Simulation summary

Compound & Symmetry & Theory & Assured density-of-states mass of the electrons in HSE06 [mₑ] & Least vertical distance from the electrons' band to the next, near its edge, in HSE06, up to 5 eV [eV] \\
\hline
V2Bi4O11 & No. 14 & HSE06 hybrid DFT & 1.09 & 0.05 \\